With revTPSS, we obtain for Sr$_{2}$CuAl$_{7}$ (P$\bar{4}$m2, no. 115) a volume of the unit cell of 209.2 Å³ and a number of atoms in the cell of 10.
Calculations on VMnCoGa (F$\bar{4}$3m, no. 216) with DFT-r2SCAN yield a volume of the unit cell (Z = 4) of 196.3 Å³.
With Hartree-Fock, we obtain for LaIrPoO$_{6}$ (P312, no. 149) a volume of the unit cell of 131.5 Å³ and a number of atoms in the cell of 9.
Calculations on GaBPSb (Pmm2, no. 25) with DFT (LDA) yield a volume of the unit cell (4 atoms) of 72.98 Å³.
With MACE-MPA-0 (machine-learned potential), we obtain for TaMoSi (Cmcm, no. 63) a volume of the unit cell of 186.5 Å³, a number of formula units Z of 4 and a volume per atom of 15.54 Å³.
With DFT-r2SCAN, we obtain for W$_{4}$CrSi$_{2}$B (I4/mcm, no. 140) a volume of the unit cell of 414.1 Å³ and a number of formula units Z of 4.
Calculations on LuRu$_{3}$B$_{2}$ (P6/mmm, no. 191) with GAM yield a volume of the unit cell of 76.83 Å³, a number of formula units Z of 1 and a volume per atom of 12.81 Å³.
Calculations on Ge$_{3}$Si (P$\bar{4}$m2, no. 115) with GFN1-xTB (tight binding) yield a volume of the unit cell of 94.89 Å³ and a number of formula units Z of 1.
Calculations on Ca2Ni7P4 (Pmn21) with DFT-r2SCAN yield a volume of the unit cell of 344.5 Å³ and a number of formula units Z of 2.
Calculations on Fe$_{2}$PtNi (Cmmm, no. 65) with DFT-PBE yield a volume of the unit cell (8 atoms) of 102.3 Å³ and a volume per atom of 12.78 Å³.
With DFT-PBEsol, we obtain for LaNiGe (P$\bar{6}$m2, no. 187) a volume of the unit cell of 61.58 Å³, a number of formula units Z of 1 and a volume per atom of 20.53 Å³.
With DFT-PBEsol, we obtain for molybdenum (Mo) (Fddd, no. 70) a volume of the unit cell (8 atoms) of 124.9 Å³.
With DFT (LDA), we obtain for C$_{22}$H$_{12}$S$_{4}$ (P$\bar{1}$, no. 2) (remark: doubtful: the cell isn't fully relaxed) a volume of the unit cell of 763.0 Å³ and a number of formula units Z of 2.
Calculations on K2PdBr4 (P4/mmm) with r2SCAN+rVV10 yield a volume of the unit cell of 227.8 Å³ and a number of atoms in the cell of 7.
With PBE0, we obtain for Ba$_{23}$Sr$_{6}$BeO$_{30}$ (P1, no. 1) a volume of the unit cell (60 atoms) of 1210 Å³ and a volume per atom of 20.17 Å³.
With DFT-HSE06, we obtain for SnGe2Si5 (I-42m) a volume of the unit cell of 357.3 Å³ and a number of formula units Z of 2.